Computed values

Calculations on rutile-like MnC4N6 with r2SCAN shifted to the HSE06 gap yield a long-wavelength limit of the optical refractive index n_∞ of 1.69, an electronic part of the relative permittivity (ε_el) of 2.85, a real refractive index (589 nm) of 1.72, a birefringence Δn at long wavelengths of 0.507, a Δn(589 nm) of 0.538 and a reciprocal dispersive power of 36. With r2SCAN+rVV10 shifted to the HSE06 gap, we obtain for Cs2HfBr4F2 (space group I4/mmm) a long-wavelength limit of the optical refractive index n_∞ of 1.73, an electronic part of the relative permittivity (ε_el) of 2.99, a real refractive index (589 nm) of 1.76, a birefringence Δn at long wavelengths of 0.095, a Δn(589 nm) of 0.112 and a reciprocal dispersive power of 32. Calculations on TlAlVF6 (space group Imma) with r2SCAN+U shifted to the HSE06 gap yield a long-wavelength limit of the optical refractive index n_∞ of 1.59, an electronic part of the relative permittivity (ε_el) of 2.54, a real refractive index (589 nm) of 1.62, a birefringence Δn at long wavelengths of 0.013, a Δn(589 nm) of 0.019 and a direct optical absorption onset E_onset at 1 μm⁻¹ of 2.75 eV. Calculations on C2H14N2O6P2 (space group P21/c) with r2SCAN+rVV10 shifted to the HSE06 gap yield a long-wavelength limit of the optical refractive index n_∞ of 1.55, an electronic part of the relative permittivity (ε_el) of 2.39, a real refractive index (589 nm) of 1.56, a birefringence Δn at long wavelengths of 0.041, a Δn(589 nm) of 0.042 and a reciprocal dispersive power of 75. With r2SCAN+rVV10 shifted to the HSE06 gap, we obtain for LaICl2 (space group P21/m) a long-wavelength limit of the optical refractive index n_∞ of 2.06, an electronic part of the relative permittivity (ε_el) of 4.24, a real refractive index (589 nm) of 2.12, a birefringence Δn at long wavelengths of 0.067, a Δn(589 nm) of 0.081 and a reciprocal dispersive power of 24. Calculations on C7H9BO3 (space group P21/c) with r2SCAN+rVV10 shifted to the HSE06 gap yield a long-wavelength limit of the optical refractive index n_∞ of 1.75, an electronic part of the relative permittivity (ε_el) of 3.08, a real refractive index (589 nm) of 1.80, a birefringence Δn at long wavelengths of 0.306, a Δn(589 nm) of 0.350 and a reciprocal dispersive power of 23. With r2SCAN+U shifted to the HSE06 gap, we obtain for Ba2Mg2MnF10 (space group C2/m) a long-wavelength limit of the optical refractive index n_∞ of 1.50, an electronic part of the relative permittivity (ε_el) of 2.24, a real refractive index (589 nm) of 1.51, a birefringence Δn at long wavelengths of 0.007, a Δn(589 nm) of 0.008 and a reciprocal dispersive power of 93. Calculations on PdS2O6F2 (space group P-3) with r2SCAN+rVV10 shifted to the HSE06 gap yield a long-wavelength limit of the optical refractive index n_∞ of 1.64, an electronic part of the relative permittivity (ε_el) of 2.68, a real refractive index (589 nm) of 1.66, a birefringence Δn at long wavelengths of 0.083, a Δn(589 nm) of 0.092 and a reciprocal dispersive power of 37. With r2SCAN shifted to the HSE06 gap, we obtain for K3ZnH5 (space group I4/mcm) a long-wavelength limit of the optical refractive index n_∞ of 1.67, an electronic part of the relative permittivity (ε_el) of 2.79, a real refractive index (589 nm) of 1.71, a birefringence Δn at long wavelengths of 0.015, a Δn(589 nm) of 0.017 and a reciprocal dispersive power of 24. Calculations on TiAuIn (space group F-43m) with r2SCAN shifted to the HSE06 gap yield a long-wavelength limit of the optical refractive index n_∞ of 4.85, an electronic part of the relative permittivity (ε_el) of 23.5, a real refractive index (589 nm) of 2.92, a direct optical absorption onset E_onset at 1 μm⁻¹ of 1.17 eV, a calculated absorption onset relative to the band gap of 0.45 eV and a direct optical absorption onset E_onset at 10 μm⁻¹ of 1.38 eV. With r2SCAN shifted to the HSE06 gap, we obtain for Li8NpO6 (space group R-3) a long-wavelength limit of the optical refractive index n_∞ of 1.75, an electronic part of the relative permittivity (ε_el) of 3.05, a real refractive index (589 nm) of 1.77, a birefringence Δn at long wavelengths of 0.033, a Δn(589 nm) of 0.035 and a reciprocal dispersive power of 47. Calculations on RbTlHfS3 (space group P21/m) with r2SCAN+rVV10 shifted to the HSE06 gap yield a long-wavelength limit of the optical refractive index n_∞ of 2.56, an electronic part of the relative permittivity (ε_el) of 6.54, a real refractive index (589 nm) of 2.83, a birefringence Δn at long wavelengths of 0.182, a Δn(589 nm) of 0.276 and a direct optical absorption onset E_onset at 1 μm⁻¹ of 2.29 eV.